Computed values

Ag3CaPd2 (P6/mmm) by DFT (r2SCAN) → energy above the convex hull 49 meV per atom, atomization energy per atom 3.46 eV atom⁻¹, total DOS at the Fermi energy 0.28 per eV per atom, Sommerfeld constant without mass enhancement 3.96 mJ/(mol K²), ρ 8.20 g cm⁻³
In3RhSc3Sn2 (P-62m) by DFT (r2SCAN) → energy above the convex hull 30 meV per atom, atomization energy per atom 4.07 eV atom⁻¹, total DOS at the Fermi energy 0.33 per eV per atom, Sommerfeld constant without mass enhancement 7.11 mJ/(mol K²), ρ 6.90 g cm⁻³, formation energy per atom including spin-orbit coupling -0.604 eV atom⁻¹
CeIr2Sn2 (P4/nmm) by DFT (r2SCAN) → energy above the convex hull 29 meV per atom, atomization energy per atom 5.58 eV atom⁻¹, total DOS at the Fermi energy 0.53 per eV per atom, Sommerfeld constant without mass enhancement 6.20 mJ/(mol K²), ρ 11.71 g cm⁻³, formation energy per atom including spin-orbit coupling -0.618 eV atom⁻¹
Bi2PtSr (Cmmm) by r2SCAN+rVV10 → energy above the convex hull 41 meV per atom, atomization energy per atom 3.94 eV atom⁻¹, total DOS at the Fermi energy 0.17 per eV per atom, Sommerfeld constant without mass enhancement 1.64 mJ/(mol K²), ρ 9.95 g cm⁻³, formation energy per atom including spin-orbit coupling -0.590 eV atom⁻¹
GaLa2Ni3 (Fmmm) by DFT (r2SCAN) → energy above the convex hull 76 meV per atom, atomization energy per atom 4.48 eV atom⁻¹, total DOS at the Fermi energy 0.80 per eV per atom, Sommerfeld constant without mass enhancement 11.28 mJ/(mol K²), ρ 7.18 g cm⁻³
CaCu2In2 (C2/m) by DFT (r2SCAN) → energy above the convex hull 80 meV per atom, atomization energy per atom 3.21 eV atom⁻¹, total DOS at the Fermi energy 0.46 per eV per atom, Sommerfeld constant without mass enhancement 5.45 mJ/(mol K²), ρ 6.23 g cm⁻³
Br4Cu2I (P1) by r2SCAN+rVV10 → energy above the convex hull 115 meV per atom, atomization energy per atom 2.48 eV atom⁻¹, total DOS at the Fermi energy 0.23 per eV per atom, Sommerfeld constant without mass enhancement 3.78 mJ/(mol K²), ρ 4.70 g cm⁻³, formation energy per atom including spin-orbit coupling -0.247 eV atom⁻¹
Ce2CsS6 (Immm) by r2SCAN+rVV10 → energy above the convex hull 15 meV per atom, atomization energy per atom 4.81 eV atom⁻¹, total DOS at the Fermi energy 0.53 per eV per atom, Sommerfeld constant without mass enhancement 11.16 mJ/(mol K²), ρ 3.91 g cm⁻³